First-principles data

Within r²SCAN, Y4ScAg3 (space group Pmmm) is found to have an elastic tensor component C11 of 89.5 GPa, an elastic tensor component C12 of 47.7 GPa, an elastic tensor component C13 of 45.9 GPa, an elastic tensor component C22 of 102 GPa, an elastic tensor component C23 of 32.9 GPa and an elastic tensor component C33 of 108 GPa.
Ge4IrLa2Rh (space group Amm2, no. 38) was studied in r²SCAN, where its volume-normalized absorption cross section of a small nanosphere in water (400–700 nm) equals 19 μm²/μm³ and its volume-normalized absorption cross section of a small nanosphere in water (700–1350 nm) equals 7.5 μm²/μm³.
InPd3Zr8 (space group P4/mmm, no. 123) was studied in r²SCAN, where its shortest Zr–Pd bond length equals 2.90 Å and its shortest Zr–In bond length equals 3.11 Å.
Within r2SCAN+U, Cl2F2FeK2 (space group C2/m, no. 12) is found to have a 2p orbital population per F atom (occupied states) of 5.7 and a centre of gravity of the occupied F 2p states with respect to the top of the valence band of -3.92 eV.
Within r2SCAN+rVV10, TlBr (110) [Pm-3m]/La2SiO5 (010) [P2_1/c] is found to have a work of separation per unit area of 0.751 J/m2, a d_min (film–substrate) of 2.45 Å and an interface dipole Δ of 0.563 eV.
A Pd_Au^0 center (7-fold site) in AgAu2Ba6Pd (space group R3, no. 146) (vs. pure elements, 30 atoms/cell) was studied in HSE (remark: doubtful: it includes the strain energy of another functional's geometry), where its ΔE_f equals 0.05 eV.
NTi5 (space group C2/c, no. 15) was studied in MACE-MPA-0 (machine-learned potential), where its ΔE_f equals -0.65 eV/atom.
A Vac_O^0 center in double perovskite CoMnO6Y2 (lattice site 4e, (x, y, z) = (0.15, 0.19, 0.45), at the O-rich chemical potential) was studied in r2SCAN+U, where its total magnetic moment change ΔM equals 2 Bohr magnetons.
Within r2SCAN+rVV10 with HSE06 band edges, PtSTe/PdS2 bilayer (remark: this method failed a lab check: barrier for holes) is found to have a valence band lineup (bottom layer measured from the top layer) of -1.185 eV.
Within r²SCAN, CoNiSi4 (space group P4/mmm) is found to have a volume-normalized absorption cross section of a small nanosphere in water (400–700 nm) of 9.1 μm²/μm³ and a volume-normalized absorption cross section of a small nanosphere in water (700–1350 nm) of 13 μm²/μm³.
Within r2SCAN+rVV10, InSe (0001) [P-6m2]/RbBr (100) [Fm-3m] is found to have a work of separation per unit area of 0.20 J/m2, a d_min (film–substrate) of 3.72 Å and an interface dipole Δ of 0.23 eV.
As4Au3La2Pd (space group P-4m2, no. 115) was studied in r²SCAN, where its intraband plasma frequency equals 3.48 eV, its rms Fermi velocity ⟨v_F²⟩^(1/2) equals 5.78 ×10⁵ m/s, its ρ·λ equals 26.8 ×10⁻¹⁶ Ω m², its ħω_p,min equals 1.75 eV, its largest principal plasma frequency equals 4.07 eV and its ρλ along the most favorable axis equals 20.5 ×10⁻¹⁶ Ω m².
BaHfCl6 (space group C2/c) was studied in r2SCAN+SOC, where its bandgap (r2SCAN, SOC included) equals 4.28 eV.
Mo2O11P2 (space group Pnma, no. 62) was studied in r²SCAN, where its highest lattice vibrational frequency equals 1310 cm-1 and its maximum longitudinal phonon frequency at the Gamma point equals 1310 cm-1.
Within r²SCAN, hexagonal MnNiGe (space group P63/mmc) is found to have a magnetic moment of 0.00 Bohr magnetons per atom.
Within r²SCAN, Na2O3Te (space group P2_1/c, no. 14) is found to have a CB effective mass m_e* at 18° from the a* direction of 0.72 m_e, an electron effective mass along [010] of 1.9 m_e and an electron effective mass at 18° from the c axis of 2.0 m_e.
BaIn2La2S7 (space group Pbam, no. 55) was studied in PBE0, where its ΔE_f equals -1.77 eV/atom.
Within r²SCAN, Hf2NPb (space group P6_3/mmc, no. 194) is found to have a magnetic moment of 0.00 Bohr magnetons per atom.
CaCoF6Na2 (space group P2_1/c, no. 14) was studied in r2SCAN+U, where its average atomic basin volume of sodium from Bader analysis equals 8.4 Å^3, its average atomic basin volume of calcium from Bader analysis equals 11.4 Å^3, its average atomic basin volume of cobalt from Bader analysis equals 9.2 Å^3 and its average atomic basin volume of fluorine from Bader analysis equals 15.3 Å^3.
Pd2CuSn (space group Fmmm) was studied in HSE, where its DOS near E_F (about ±0.4 eV) equals 0.326 states/eV per atom.
Within r2SCAN, against HSE06's band edges, a Hf_Ta center in Cu2S4TaTl (space group Ama2, no. 40) is found to have a dopant acceptor level above the VBM of 0.34 eV and a min(E_T − E_V, E_C − E_T) for the deepest defect level of 0.34 eV.
Within r2SCAN+rVV10, SnSe2 (0001) [P-3m1]/Mg4Nb2O9 (0001) [P-3c1] is found to have a work of separation per unit area of 0.362 J/m2, a d_min (film–substrate) of 2.87 Å and an interface dipole Δ of -0.0223 eV.
Al2GaN5Tl2 (space group I-4m2, no. 119) (in the unit cell of In2GaAl2N5) was studied in v2-sregTM (remark: doubtful: the gap is so narrow that the bands may be crossed or inverted), where its calculated band gap equals 0.03 eV.
Within r2SCAN+rVV10 shifted to the HSE06 gap, Li3SbSe4 (space group I-42m, no. 121) is found to have a refractive index extrapolated to infinite wavelength of 2.32, an optical dielectric constant of 5.39, an index of refraction at 589 nm of 2.55, a birefringence in the long-wavelength limit of 0.055, a birefringence at a wavelength of 589 nm of 0.092 and a photon energy hν at the 1 per micron onset of direct absorption of 2.55 eV.